Calculated properties

Within r2SCAN+rVV10 shifted to the HSE06 gap, C6H18Cl2MnN18O4 (P3) is found to have a photon energy hν at the 1 per micron onset of direct absorption of 5.37 eV, a computed absorption onset energy minus bandgap of 0.31 eV, a photon energy hν at the 10 per micron onset of direct absorption of 6.23 eV, an α at 589 nm (direct transitions only) of 0.00 per μm and a photovoltaic efficiency limit of a 0.5 μm film from direct optical transitions of 0.0 %.
Within rVV10, HfMoS2Te2 (P-6m2) is found to have a V/N of 24.3 Å3/atom.
Ba2Ca2BiAsO (I4mm, #107) was studied in r2SCAN+rVV10 shifted to the HSE06 gap, where its computed absorption onset energy minus bandgap equals 0.02 eV, its photon energy hν at the 10 per micron onset of direct absorption equals 2.54 eV, its α at 589 nm (direct transitions only) equals 6.9 per μm and its photovoltaic efficiency limit of a 0.5 μm film from direct optical transitions equals 28.4 %.
SrPd4Ag (F-43m, #216) was studied in DFT-PBEsol, where its formation energy per atom equals -0.30 eV/atom.
Sr6FeTi3O14 (P4mm, #99) was studied in hybrid DFT (HSE06), where its computed E_g (one spin channel) equals 2.26 eV.
Within rVV10, HfPbSe3Te (P3m1) is found to have a lowest q = 0 optical phonon frequency ν_opt (minus sign if imaginary) of 16.40 cm-1.
Cd2Mg6S5Te3 (P3m1, #156) (-1% biaxial strain in the (0001) plane) was studied in SevenNet-0 (machine-learned potential), where its V/N equals 27.4 Å3/atom.
Within r2SCAN with HSE06 band edges, Br_S in KNbS2 (P6_3/mmc, #194) (in the growth that favours it most) is found to have a charge-state +1 formation energy (E_F at the VB maximum) of 2.42 eV, a charge-state 0 formation energy (E_F at the VB maximum) of 3.27 eV and a charge-state -1 formation energy (E_F at the VB maximum) of 4.57 eV.
TlMnRuO6 (P312) was studied in DFT (r2SCAN), where its Tl 6s orbital occupancy per atom equals 0.8, its occupied Tl 6s band centre relative to the VBM equals -5.83 eV, its Tl 6p orbital occupancy per atom equals 0.6, its occupied Tl 6p band centre relative to the VBM equals -4.16 eV, its Mn 3d orbital occupancy per atom equals 4.8 and its occupied Mn 3d band centre relative to the VBM equals -3.47 eV.
FeSn2O2Cl2 (C2/m, #12) was studied in r2SCAN+U+rVV10, where its EFG V_zz (Fe) equals 10.9 ×10²¹ V/m², its EFG asymmetry parameter η at the Fe site equals 0.07, its EFG V_zz (Sn) equals -21.9 ×10²¹ V/m², its EFG asymmetry parameter η at the Sn site equals 0.56, its EFG V_zz (O) equals -1.74 ×10²¹ V/m² and its EFG asymmetry parameter η at the O site equals 0.44.
Within DFT (r2SCAN), RhPtIn2 (P4/mmm, #123) is found to have a 400–700 nm absorption cross section per volume of a sphere in water in the small-particle limit of 17 μm²/μm³ and a 700–1350 nm absorption cross section per volume of a sphere in water in the small-particle limit of 8.4 μm²/μm³.
Within DFT (r2SCAN), NbZnCu4 (F-43m, #216) is found to have an e-ph coupling constant of 0.410 and an electron MFP at room temperature of 3.457 nm.
Within DFT (r2SCAN), Hf5CN4 (I4/m, #87) is found to have a ρ of 13.55 g cm⁻³, a signed distance to the hull of all other phases (positive above) of 11 meV atom⁻¹, a cohesive energy of the solid of 7.62 eV/atom and a density of states at the Fermi energy of 0.28 per eV per atom.
Zr2PdPt (Amm2, #38) was studied in DFT (r2SCAN), where its formation energy per atom equals -0.95 eV/atom.
Within DFT (r2SCAN), Pd4Ag3Sb (I4/mmm, #139) is found to have a real relative permittivity (n² − k²) at 633 nm of -6.1 and an Im(ε) at 633 nm of 16.
HfNiP (P-6m2, #187) (-2.4% biaxial strain in the (0001) plane) was studied in DFT-PBEsol, where its V/N equals 13.8 Å3/atom.
CsRuInH6 (P312, #149) was studied in DFT (r2SCAN), where its bulk modulus K equals 40 GPa.
The (116) surface of chalcopyrite CdSnP2 (I-42d) was studied in DFT (r2SCAN), where its surface energy σ equals 0.74 J m⁻².
The (100) facet of La2InGe2 (P4/mbm, #127) was studied in r2SCAN+rVV10, where its surface energy σ equals 1.02 J m⁻².
Within r2SCAN+rVV10 with HSE06 band edges, Pcca BiGaO3(001) with a Pbca HfO2(010) overlayer is found to have a barrier height for holes going from HfO2 to BiGaO3 of -2.16 eV and a barrier height for electrons going from BiGaO3 to HfO2 of 0.91 eV.
potassium copper phosphate (Cmce, #64) (at 600 K) was studied in DFT (r2SCAN), where its κ_L equals 1.2 W/(m K), its lattice contribution to thermal conductivity in the isotopically pure limit equals 1.2 W/(m K), its phonon thermal conductivity κ_ph in grains of size 100 nm equals 1.1 W/(m K), its lattice thermal diffusivity equals 0.48 mm²/s, its heat capacity at constant volume (C_v) equals 2.53 MJ/(m³ K) and its heat-capacity-weighted anharmonic linewidth (% of frequency) equals 7.8.
GdNpCl6 (C2, #5) was studied in r2SCAN+rVV10, where its computed direct gap E_g^dir equals 1.66 eV and its computed SOC-corrected band gap equals 1.22 eV.
ZrNbZn17 (R3m) was studied in DFT (r2SCAN), where its average Bader volume per Zr atom equals 16.5 Å³, its average Bader volume per Nb atom equals 18.2 Å³ and its average Bader volume per Zn atom equals 14.2 Å³.
MnAlO4 (I4_1md, #109) was studied in DFT (r2SCAN), where its average spin moment per Mn atom including induced moments equals 2 μ_B.
The (101) surface of ZnTa3S6 (P21/m) was studied in DFT-PBEsol (remark: perhaps lowered by a distortion), where its surface energy σ equals 0.42 J m⁻².
Sr5Bi3O12 (P-1) was studied in DFT (r2SCAN), where its electronic DOS at the Fermi energy equals 0.14 per eV per atom.
Within DFT (r2SCAN), the (011) facet of BaB4S7 (Pmn2_1, #31) (remark: may be polar) is found to have a surface energy σ of 0.52 J m⁻².
Within r2SCAN+rVV10 shifted to the HSE06 gap, KSr2AcS4 (P2/m, #10) is found to have a refractive index at 589 nm at 40° to the c axis of 2.17, a n (E ∥ b, λ = 589 nm) of 2.19 and a refractive index at 589 nm for light polarized at 22° to a of 2.23.
Within r2SCAN with HSE06 band edges, RhPb2 on GaN(000-1) (remark: this method failed its lab check) is found to have an E_c − E_F at the interface of 2.37 eV and an E_F − E_v at the interface of 0.79 eV.
AcMo2O7F (P2/c, #13) was studied in DFT (r2SCAN), where its EFG V_zz (Ac) equals 14.6 ×10²¹ V/m², its EFG asymmetry parameter η at the Ac site equals 0.67, its EFG V_zz (Mo) equals 11.9 ×10²¹ V/m², its EFG asymmetry parameter η at the Mo site equals 0.26, its magnitude of C_Q(Mo) equals 6.33 MHz and its Mo NQR frequency ν_NQR (highest line) equals 1.87 MHz.
Within DFT (r2SCAN), CsNpSF2 (Cmcm, #63) is found to have a V/N of 25.1 Å3/atom.
VRhIr2 (Amm2, #38) was studied in DFT (r2SCAN), where its V/N equals 13.7 Å3/atom.